First-principles data

compound, space group, functional, remark, result
trigonal In5GaAs6, P31m, r²SCAN, -, volume of the conventional unit cell (12 atoms) 329.4 Å³
orthorhombic Na2CdIn, Pmma, r²SCAN, -, unit cell volume (8 atoms) 192.1 Å³
orthorhombic AgSb, Amm2, GGA-PBEsol, -, unit cell volume (12 atoms) 274.5 Å³
cubic ZnSO4, F-43m, PET-OMat-S (machine-learned potential), -, cell volume (Z = 4) 484.9 Å³; volume per atom 20.20 Å³
CaIrSb, Pnma, r²SCAN, -, conventional cell volume 257.9 Å³; number of atoms in the cell 12
tetragonal HfTiN2, P4/mmm, r²SCAN, -, volume of the unit cell 42.68 Å³; number of formula units Z 1; volume per atom 10.67 Å³
tetragonal GeO2, I4/m, HSE, -, unit-cell volume (Z = 8) 271.4 Å³
rhombohedral FeNi, R-3m, MACE-MPA-0 (machine-learned potential), -, "unit cell volume (hexagonal axes, Z = 3) 68.58 Å³"
cubic CuAuSn, F-43m, r²SCAN, -, unit cell volume 227.5 Å³; number of formula units Z 4
triclinic MgGeBi2, P-1, r²SCAN+rVV10, -, volume of the unit cell (Z = 12) 1414 Å³
IrSn2, Fm-3m, r²SCAN+SOC, -, volume of the unit cell 257.9 Å³; number of atoms in the cell 12
cubic CuPtAgAl, F-43m, r²SCAN, -, unit-cell volume 234.0 Å³; number of formula units Z 4
body-centered cubic Nb, -, EAM (force field), -, volume of the unit cell 36.20 Å³; number of atoms in the cell 2
trigonal HfSSe, P-3m1, HSE06+D3(BJ), -, unit-cell volume 134.7 Å³; number of formula units Z 2
trigonal WHfTe4, P3m1, rev-vdW-DF2, -, cell volume 166.6 Å³; number of atoms in the cell 6
tetragonal Rb2CdPbTe4, P4/nbm, r²SCAN, -, unit cell volume 602.8 Å³; number of atoms in the cell 16
monoclinic NaVO2F2, P21, GGA-PBE, -, volume of the conventional unit cell (Z = 2) 162.4 Å³
tetragonal PbTiO3, P4mm, GGA-PBE, doubtful: it relaxed to a cell whose proportions differ from the given one's by over 8%, cell volume 70.28 Å³; number of atoms in the cell 5
hexagonal Fe2GaSi, P-6m2, MACE-MPA-0 (machine-learned potential), -, volume of the conventional unit cell 168.1 Å³; number of atoms in the cell 12; volume per atom 14.01 Å³
Na2CdTe2, Ibam, r²SCAN+rVV10, -, volume of the conventional unit cell (20 atoms) 613.2 Å³; volume per atom 30.66 Å³
orthorhombic TaV5Mo6, Immm, r²SCAN, -, unit cell volume 353.3 Å³; number of formula units Z 2
rhombohedral HgIn4P4Te, R3m, MACE-MPA-0 (machine-learned potential), -, unit cell volume (hexagonal axes) 851.0 Å³; number of formula units Z 3; volume per atom 28.37 Å³
Cr3Si-type Ta3Si, -, r²SCAN, -, unit cell volume (Z = 2) 133.0 Å³
hexagonal LuAuGe, P63mc, LDA, -, unit cell volume (Z = 2) 113.7 Å³
tetragonal BeCu2Br4, I-42m, GFN1-xTB (tight binding), -, volume of the unit cell 355.3 Å³; number of formula units Z 2
orthorhombic CaTiO2Cl2, Pmm2, vdW-DF-cx, -, unit-cell volume (Z = 1) 111.1 Å³
orthorhombic Zr3Ti3Ta2N2, Fmmm, SevenNet-l3i5 (machine-learned potential), -, unit cell volume 667.9 Å³; number of formula units Z 4; volume per atom 16.70 Å³
rhombohedral Pd2CuSn4, R-3m, r²SCAN, -, unit cell volume (hexagonal axes) 436.5 Å³; number of formula units Z 3; volume per atom 20.79 Å³
Mo3ReBe8, P3m1, r²SCAN, -, cell volume 122.2 Å³; number of formula units Z 1
C18H10Se2, P21/c, r²SCAN+D3(BJ), -, cell volume V (60 atoms) 642.1 Å³
In4AsPBi2, I-4, N12, -, unit cell volume 512.9 Å³; number of formula units Z 2
high cristobalite (SiO2), -, GGA-PBE, -, cell volume 416.0 Å³; number of atoms in the cell 24